DFT results

Compound & Space group & Functional & Remark & Result \\
\hline
Hg2CdSeS2 & Imm2 & HSE06 hybrid DFT & - & magnetic moment 0.00 μB/formula unit \\
LiNi5 & Cmmm & r2SCAN meta-GGA & another spin order may be lower & total spin moment per formula unit 2.98 μB \\